First-principles data

Formula; Symmetry; Theory; Result
HfWCSi; R3m, no. 160; SevenNet-l3i5 (machine-learned potential); "isotropic shear modulus μ (Hill approximation) 61.59 GPa; Hill-averaged Young's modulus 166.8 GPa; elastic tensor component C11 255.7 GPa; elastic tensor component C12 113.2 GPa; elastic tensor component C13 183.6 GPa; elastic tensor component C33 307.4 GPa"
ordered Ta₂Ge₀.₅Si₀.₅; I422, no. 97; PET-OMat-S (machine-learned potential); "isotropic shear modulus μ (Hill approximation) 103.7 GPa; Hill-averaged Young's modulus 266.7 GPa; elastic tensor component C11 320.7 GPa; elastic tensor component C12 172.4 GPa; elastic tensor component C13 138.6 GPa; elastic tensor component C33 334.9 GPa"
AgIn₃As₂S₂; P4̄m2, no. 115; optPBE-vdW; "isotropic shear modulus μ (Hill approximation) 17.50 GPa; Hill-averaged Young's modulus 46.87 GPa; elastic tensor component C11 81.41 GPa; elastic tensor component C12 26.49 GPa; elastic tensor component C13 40.34 GPa; elastic tensor component C33 59.86 GPa"
BaMnOsO₆; P312, no. 149; SevenNet-0 (machine-learned potential); "isotropic shear modulus μ (Hill approximation) 27.17 GPa; Hill-averaged Young's modulus 73.30 GPa; elastic tensor component C11 139.8 GPa; elastic tensor component C12 83.86 GPa; elastic tensor component C13 50.66 GPa; elastic tensor component C33 101.8 GPa"
Pb₃S₂Te; C2/c, no. 15; PET-OMat-S (machine-learned potential); "isotropic shear modulus μ (Hill approximation) 21.68 GPa; Hill-averaged Young's modulus 55.83 GPa; ν (Hill average) 0.287; polycrystalline P-wave velocity 3.104 km s⁻¹; polycrystalline transverse sound velocity 1.696 km s⁻¹; θD^el 181.5 K"
InGaAl8As4P6; Pm; PET-MAD-S 1.6 (machine-learned potential); "isotropic shear modulus μ (Hill approximation) 42.04 GPa; Hill-averaged Young's modulus 105.7 GPa; ν (Hill average) 0.257; empirical Vickers hardness estimate 6.348 GPa; polycrystalline P-wave velocity 6.188 km s⁻¹; polycrystalline transverse sound velocity 3.540 km s⁻¹"
Mg₃Pd₄In₂; P3̄m1, no. 164; PET-MAD-S 1.6 (machine-learned potential); "isotropic shear modulus μ (Hill approximation) 27.23 GPa; Hill-averaged Young's modulus 74.49 GPa; elastic tensor component C11 165.5 GPa; elastic tensor component C12 71.55 GPa; elastic tensor component C13 52.46 GPa; elastic tensor component C33 162.6 GPa"
RbKZn₂Sb₂; P3̄m1, no. 164; PET-OMAD-S (machine-learned potential); "isotropic shear modulus μ (Hill approximation) 19.32 GPa; Hill-averaged Young's modulus 46.91 GPa; elastic tensor component C11 84.49 GPa; elastic tensor component C12 24.47 GPa; elastic tensor component C13 7.54 GPa; elastic tensor component C33 32.01 GPa"